AlGa2Hf (space group I-4m2) | r²SCAN | average Bader volume per Hf atom 15.3 Å3 | average Bader volume per Ga atom 19.1 Å3 | average Bader volume per Al atom 13.8 Å3
C12H11N3O3 (space group P-1) | r²SCAN+rVV10 | average Bader volume per C atom 9.5 Å3 | average Bader volume per H atom 6.0 Å3 | average Bader volume per O atom 16.6 Å3 | average Bader volume per N atom 11.1 Å3
MoAgNaBr6 (space group P-31c) | r²SCAN+U+rVV10 | average Bader volume per Na atom 9.0 Å3 | average Bader volume per Ag atom 20.2 Å3 | average Bader volume per Mo atom 14.0 Å3 | average Bader volume per Br atom 34.4 Å3
Cu2NaCs3Cl6 (space group P-3m1) | r²SCAN+rVV10 | average Bader volume per Cs atom 39.1 Å3 | average Bader volume per Na atom 8.9 Å3 | average Bader volume per Cu atom 17.5 Å3 | average Bader volume per Cl atom 34.2 Å3